Simulation summary

At the PBEsol+DMFT level, PdPt3Se8 (R-3) shows an electronic heat capacity coefficient γ of 14.81 mJ/(mol K²).